Calculated properties

Within r2SCAN+rVV10, Cu2BeSnTe4 [I-4] is found to have a frequency of the highest phonon mode of 445 cm^-1, a highest LO phonon frequency at Γ of 437 cm^-1, a ⟨ωph⟩ of 158 cm^-1, a Debye temperature ΘD based on the mean phonon frequency ⟨ω⟩ of 304 K, a maximum phonon gap width Δω_max of 203 cm^-1 and a zero-point energy correction of 29.4 meV atom⁻¹.